Simulation summary

Si2GeC in P-4m2 was studied in OFR2, where its DOS within ~0.4 eV of E$_{F}$ equals 0.153 states/eV per atom.

Sc6Rh2Sn in Immm was studied in r2SCAN meta-GGA, where its abs. cross section per particle volume (small sphere in water, 400–700 nm) equals 16 μm²/μm³ and its abs. cross section per particle volume (small sphere in water, 700–1350 nm) equals 5.2 μm²/μm³.

tetragonal Ti$_{5}$Cu$_{3}$ in P4/mmm was studied in r2SCAN meta-GGA, where its volume per atom equals 15.0 Å^3/atom.

Within r2SCAN+U, KFe(SO4)2·H2O in P21/m is found to have a 1D u$_{rms}$(K) at 298 K of 0.143 Å, a 1D u$_{rms}$(Fe) at 298 K of 0.097 Å, a 1D u$_{rms}$(H) at 298 K of 0.235 Å, a 1D u$_{rms}$(S) at 298 K of 0.099 Å and a 1D u$_{rms}$(O) at 298 K of 0.134 Å.

Within revPBE0, hexagonal CsAlSi in P6$_{3}$/mmc is found to have a calculated band gap E$_{g}$ of 1.29 eV.

Within r2SCAN meta-GGA, triclinic Pd$_{13}$Al$_{2}$(1-21) surface in P-1 is found to have a work function Φ of 5.04 eV.

Within r2SCAN meta-GGA, rhombohedral Zn$_{3}$In$_{2}$O$_{6}$ in R3m (remark: has imaginary modes) is found to have a lowest phonon frequency ω$_{min}$ (imaginary shown as negative) of -45 1/cm, a highest phonon frequency ω$_{max}$ of 762 1/cm and a zone-center wavenumber ν$_{LO}$ of the highest longitudinal mode of 742 1/cm.

Within r2SCAN+rVV10, a film of cubic TiN(100) on tetragonal CaHI(001) is found to have a smallest cross-interface atomic separation of 3.36 Å and a dipole potential step across the interface of -0.108 eV.

Within r2SCAN meta-GGA, NbFeSb half-Heusler(110) surface (outermost layer NbFeSb, subsurface NbFeSb) is found to have an outward displacement of the outermost Nb atoms relative to the slab centre of -0.13 Å, an outward displacement of the outermost Fe atoms relative to the slab centre of -0.17 Å and an outward displacement of the outermost Sb atoms relative to the slab centre of 0.18 Å.

monoclinic Na$_{2}$LiRhO$_{4}$ in P2/m was studied in r2SCAN meta-GGA, where its antiferromagnetic-to-paramagnetic transition temperature equals 54 K, its T$_{ord}$ (mean field) equals 87 K, its asymptotic Curie temperature equals 5.4 K, its bandwidth of spin-wave excitations equals 41 meV, its maximum magnon propagation speed equals 7.0 km s⁻¹ and its slowest magnon speed equals 3.9 km s⁻¹.

rhombohedral Hg$_{2}$Zn$_{3}$S$_{5}$ in R3m was studied in DFT (PBEsol), where its calculated band gap E$_{g}$ equals 0.51 eV.

tetragonal Ag$_{6}$GaSb in P4/mmm was studied in r2SCAN meta-GGA, where its principal component of the electric field gradient at the gallium site equals -1.00 ×10²¹ V/m², its Ga quadrupolar asymmetry parameter η$_{Q}$ equals 0.00, its Ga quadrupolar coupling constant C$_{Q}$ (absolute value) equals 4.15 MHz, its maximum gallium nuclear quadrupole resonance (NQR) frequency equals 2.08 MHz, its principal component of the electric field gradient at the antimony site equals 3.45 ×10²¹ V/m² and its Sb quadrupolar asymmetry parameter η$_{Q}$ equals 0.00.

Pb3SnSe4 in R-3m was studied in HSE06 hybrid DFT, where its volume per atom equals 28.8 Å^3/atom.

rhombohedral Gd$_{2}$Fe$_{17}$N$_{3}$ in R-3m was studied in r2SCAN meta-GGA, where its principal component of the electric field gradient at the gadolinium site equals 12.7 ×10²¹ V/m², its Gd quadrupolar asymmetry parameter η$_{Q}$ equals 0.00, its Gd quadrupolar coupling constant C$_{Q}$ (absolute value) equals 390 MHz, its maximum gadolinium nuclear quadrupole resonance (NQR) frequency equals 195 MHz, its principal component of the electric field gradient at the nitrogen site equals -1.94 ×10²¹ V/m² and its N quadrupolar asymmetry parameter η$_{Q}$ equals 0.07.

Within LAK, C15 ScNi$_{2}$ is found to have a spin moment of scandium of 0.00 μ_B and a spin moment of nickel of 0.00 μ_B.

K2SeO4 in Pnma was studied in r2SCAN meta-GGA, where its m$_{e}$* (DOS) equals 0.59 m_0, its effective density of states in the conduction band at 300 K equals 1.1e+19 cm⁻³, its E$_{CB2}$ − E$_{CB1}$ equals 0.84 eV, its m$_{h}$ equals 7.7 m_0, its valence-band density-of-states effective mass equals 6.9 m_0 and its effective density of states in the valence band at 300 K equals 4.5e+20 cm⁻³.

HfNb5Mo6 in Immm was studied in r2SCAN meta-GGA, where its Bader volume averaged over Hf sites equals 14.0 Å³, its Bader volume averaged over Nb sites equals 15.2 Å³ and its Bader volume averaged over Mo sites equals 18.7 Å³.

monoclinic AuCl$_{3}$ in P2$_{1}$/c was studied in HSE06 hybrid DFT, where its calculated minimum direct band gap equals 2.52 eV, its calculated band gap including spin-orbit coupling equals 2.40 eV and its calculated direct band gap with SOC equals 2.52 eV.

Within HSE06 hybrid DFT, Mg5MnS6 in C2/m is found to have a calculated band gap E$_{g}$ of 3.46 eV.

Li on Ca's site in Na2CaZrSi2O7F2 in P21/c (in the growth that favours it most) was studied in r2SCAN with HSE06 band edges (remark: further charges may be stable), where its energy of formation for net charge 0 with the electron chemical potential at the VBM equals 1.51 eV and its energy of formation for net charge -1 with the electron chemical potential at the VBM equals 3.59 eV.

Within r2SCAN+U, tetragonal WSi$_{2}$O$_{6}$ in I-42m is found to have a volume per atom of 22.3 Å^3/atom.

Within HSE06 hybrid DFT, tetragonal Sc$_{2}$ZrCo$_{3}$(101) surface in P4/mmm (11.8 Å thick film) is found to have a work function Φ of 3.49 eV.

Within r2SCAN+U, tetragonal Tl$_{2}$CuMnCl$_{6}$ in I4/m is found to have an absolute value of the spin moment μ$_{S}$ at the Cu site (SOC included) of 0.50 μ_B, an absolute value of the spin moment μ$_{S}$ at the Mn site (SOC included) of 4.33 μ_B and a total spin magnetic moment with spin-orbit coupling of 4.00 μB per formula unit.

Within PBEsol + spin-orbit coupling, tetragonal ThRuSi$_{3}$ in I4mm is found to have a total e–ph coupling constant of 0.38, a relative contribution of the three lowest phonon branches to λ of 21 %, a superconducting critical temperature T$_{c}$ of 0.24 K, an anisotropic superconducting transition temperature of 0.25 K, a McMillan T$_{c}$ of 0.29 K and an Allen-Dynes superconducting critical temperature of 0.29 K.